Computed values

Ba6TlSb2I3 (space group C2/m, no. 12)
functional: r2SCAN+rVV10
volume of the unit cell (24 atoms): 1085 Å³
volume per atom: 45.22 Å³